We ran r²SCAN on an interstitial H atom in c-indium oxide (remark: may include the filling of a band) and found that its Eb of one added H atom is -0.40 eV.

When an interstitial H atom in rhombohedral V5Al2C3 (R-3m, rhombohedral) is calculated with r²SCAN (remark: with a doubt in its output), the Eb of one added H atom is -0.31 eV.

When an interstitial H atom in tetragonal LuCo2P2 (I4/mmm, tetragonal) is calculated with r²SCAN (remark: in a cell of 40 atoms), the Eb of one added H atom is -1.04 eV and the relaxation volume of one H interstitial is 3.8 Å³.

When an interstitial H atom in monoclinic LiAlSnSiN4 (Pc, monoclinic) is calculated with r²SCAN (remark: may include the filling of a band), the Eb of one added H atom is -1.86 eV.

We ran GGA-PBEsol on an interstitial H atom in orthorhombic Zr4GaC2 (Cmcm, orthorhombic) and found that its Eb of one added H atom is 1.13 eV, its relaxation volume of one H interstitial is 1.6 Å³ and its net cell magnetic moment change ΔM for one added H atom is 0.00 μ_B.